Formula	Symmetry	Method	Result
Ag₂CuAl₄	Imm2, #44	PBEsol	volume of the conventional unit cell 215.6 Å³; number of atoms in the cell 14
Sb₆S₃Se₂Te₄	Cm, #8	PET-OMAD-S+D3(BJ) (machine-learned potential)	unit cell volume (Z = 2) 791.5 Å³
AsSb3Se4Te2	Pm	r²SCAN+D3(BJ)	unit-cell volume (10 atoms) 282.4 Å³; volume per atom 28.24 Å³
MgMn8Si10O30	P1	HSE06	conventional cell volume 568.9 Å³; number of formula units Z 1; volume per atom 11.61 Å³
La₃YCo₂In₂	Cm, #8	PET-OMat-S (machine-learned potential)	unit cell volume 426.6 Å³; number of formula units Z 2
BaCaSn₂O₆	P4/mmm, #123	PBEsol	volume of the conventional unit cell (10 atoms) 135.6 Å³
Yb₂Ti₂O₇	Fd-3m, #227	HSEsol	unit cell volume 977.7 Å³; number of atoms in the cell 88
Zr(TeO₃)₂	P2₁/c, #14	PBE	volume of the unit cell 349.2 Å³; number of formula units Z 2
Rb₂Zn₃(SeO₃)₄	P2₁/c, #14	PBEsol	cell volume (84 atoms) 1473 Å³
Bi2O3	Fd-3m	PET-OMAD-S+D3(BJ) (machine-learned potential)	volume of the unit cell 1316 Å³; number of formula units Z 16; volume per atom 16.45 Å³
ZrMnNi₂	Fm-3m, #225	r2SCAN	cell volume V 231.2 Å³; number of formula units Z 4
Li₂FeMn₃O₈	R3m, #160	PBEsol	volume of the conventional unit cell (hexagonal axes) 397.0 Å³; number of atoms in the cell 42
orthorhombic GdAlO₃	-	rev-vdW-DF2	volume of the conventional unit cell 209.4 Å³; number of formula units Z 4
Rb₂KTl₃Br₆	C2/m, #12	r²SCAN+rVV10	cell volume 893.8 Å³; number of atoms in the cell 24; volume per atom 37.24 Å³
Fe₂Co₂NiPt₃	Fmmm, #69	PBEsol	cell volume V 404.1 Å³; number of formula units Z 4; volume per atom 12.63 Å³
Ca3Sc8In3S16	C2/m	r²SCAN+rVV10	unit cell volume (Z = 2) 1312 Å³
La₂GeMoO₈	I-4, #82	r2SCAN	cell volume (Z = 2) 327.6 Å³; volume per atom 13.65 Å³
C₂Si₃	Cm, #8	PBEsol	cell volume (Z = 4) 234.1 Å³
CoTe2	R-3m	r²SCAN+rVV10	cell volume (hexagonal axes) 210.5 Å³; number of formula units Z 3; volume per atom 23.39 Å³
CdAl₄Sb₄S	I-4, #82	r²SCAN+rVV10	cell volume V 556.6 Å³; number of formula units Z 2; volume per atom 27.83 Å³
KBaHgBi	F-43m, #216	WC	volume of the unit cell (16 atoms) 564.0 Å³
skippenite (Bi₂Se₂Te)	-	PET-OMat-S+D3(BJ) (machine-learned potential)	unit-cell volume (hexagonal axes) 452.0 Å³; number of atoms in the cell 15
DyReB4	Pbam	r2SCAN	unit cell volume (24 atoms) 247.7 Å³
TiAu₃	I4/mmm, #139	r2SCAN	unit cell volume (8 atoms) 135.7 Å³
Mo₃N₂	R-3m, #166	PBEsol	unit-cell volume (hexagonal axes) 165.2 Å³; number of formula units Z 3; volume per atom 11.01 Å³
LaBeAl₃	I4mm, #107	r2SCAN	unit cell volume 190.6 Å³; number of formula units Z 2
MoPt₂Si₃	Pmc2₁, #26	r2SCAN	unit cell volume 176.5 Å³; number of atoms in the cell 12; volume per atom 14.71 Å³
ScNi2Pb	Fm-3m	PBEsol	volume of the unit cell (16 atoms) 246.3 Å³
wurtzite MgO	-	SevenNet-0 (machine-learned potential)	cell volume (4 atoms) 48.97 Å³; volume per atom 12.24 Å³
CaScF₅	C2/c, #15	r2SCAN	unit cell volume 432.3 Å³; number of formula units Z 4
Ta₃B₈	Fmmm, #69	r2SCAN	unit-cell volume 421.1 Å³; number of formula units Z 4; volume per atom 9.570 Å³
MgSnPAs	Cc, #9	PBEsol	unit cell volume 418.2 Å³; number of atoms in the cell 16